Computed values

* YFeGe2 (space group R-3m), (11-20) surface, 8.0 Å film: PBEsol+DMFT (remark: not the ground state) Sommerfeld coefficient γ 38.628 mJ/(mol K²)
* ordered ZnSnSb$_{1.5}$As$_{0.5}$ (space group C2): r2SCAN+rVV10, harmonic maximum phonon frequency (r2SCAN) 230 1/cm, harmonic vibrational entropy at 298 K from r2SCAN 160.0 J/(mol K), r²SCAN minimum phonon frequency (negative if imaginary, otherwise set to 0) 0 1/cm, single-axis r.m.s. atomic displacement √⟨u²⟩ of Sb at T = 0 K (r2SCAN meta-GGA) 0.0399 Å, r2SCAN Sb-projected mean phonon frequency ⟨ω⟩ 124 1/cm, Sb-sublattice mean force constant at the r2SCAN level 136 N/m
* Fe$_4$Rh$_2$Pd$_3$ (space group P-3m1): r²SCAN E above hull 77 meV atom⁻¹, crystal binding energy relative to isolated atoms 4.77 eV/atom, density of states at the Fermi energy 0.73 per eV per atom, Sommerfeld constant without mass enhancement 15.48 mJ/(mol K²), mass density 9.97 g/cm3
* a-Si$_7$H (mass density 2.4 g cm⁻³): r2SCAN+rVV10 (remark: a learned potential made the glass) vibrational entropy at room temperature 2.26 k_B per atom, ZPE 78.1 meV atom⁻¹
* InAl5As6 (space group R3): PET-OMAD-S (machine-learned potential) lowest Γ-point phonon frequency excluding acoustic modes (imaginary reported as negative) 56.89 1/cm, directionally averaged linear coefficient of thermal expansion (CTE) at room temperature 4.725 ppm/K, average Grüneisen parameter at room temperature 0.586, heat capacity C$_p$ at room temperature 270.0 J/(mol K), entropy S at T = 298.15 K 361.2 J/(mol K)
* RhPtAs (space group F-43m): r²SCAN E above hull 85 meV atom⁻¹, crystal binding energy relative to isolated atoms 5.00 eV/atom, density of states at the Fermi energy 0.76 per eV per atom, Sommerfeld constant without mass enhancement 5.37 mJ/(mol K²), mass density 12.8 g/cm3, energy of formation including the spin-orbit interaction -0.311 eV/atom
* LaCu$_2$Ag (space group Cmcm): r²SCAN E above hull 41 meV atom⁻¹, crystal binding energy relative to isolated atoms 3.81 eV/atom, density of states at the Fermi energy 0.47 per eV per atom, Sommerfeld constant without mass enhancement 4.48 mJ/(mol K²), mass density 7.66 g/cm3
* LiCuO2 (space group C2/m): r2SCAN+U+rVV10, harmonic, at constant volume C$_V$ at 298 K (harmonic, r²SCAN+U) 74.8 J/(mol K)